Bi3O5 (P-1) | r2SCAN + spin-orbit coupling | SOC-corrected r2SCAN band gap 1.46 eV
C₁₈H₄₆Cl₂N₂O₂Si₂ (P1̄, #2) | r2SCAN + spin-orbit coupling | SOC-corrected r2SCAN band gap 5.72 eV
Ba(OH)Br (P63mc) | r2SCAN + spin-orbit coupling | SOC-corrected r2SCAN band gap 5.02 eV
C₁₂H₁₄N₂O (P2₁, #4) | r2SCAN + spin-orbit coupling | SOC-corrected r2SCAN band gap 4.36 eV
K₃MnN₃ (potassium manganese nitride) (C2/m, #12) | r2SCAN + spin-orbit coupling | SOC-corrected r2SCAN band gap 1.17 eV
Cs₂YbCl₄ (cesium ytterbium chloride) (I4/mmm, #139) | r2SCAN + spin-orbit coupling | SOC-corrected r2SCAN band gap 0.32 eV
TlAg2IrCl6 (R-3) | r2SCAN + spin-orbit coupling | SOC-corrected r2SCAN band gap 1.97 eV
AlPO₄ (P6₃mc, #186) | r2SCAN + spin-orbit coupling | SOC-corrected r2SCAN band gap 6.04 eV; vs observed: AlPO4 (phase not stated): optical gap = 8.1 eV
Ba₃SrSi₂ (barium strontium silicide) (Pmc2₁, #26) | r2SCAN + spin-orbit coupling | SOC-corrected r2SCAN band gap 0.42 eV
AuBrF6 (P21) | r2SCAN + spin-orbit coupling | SOC-corrected r2SCAN band gap 2.38 eV
Tl₂ZrI₄Cl₂ (C2/m, #12) | r2SCAN + spin-orbit coupling | SOC-corrected r2SCAN band gap 1.89 eV
CsTlO (cesium thallium oxide) (C2/m, #12) | r2SCAN + spin-orbit coupling | SOC-corrected r2SCAN band gap 1.80 eV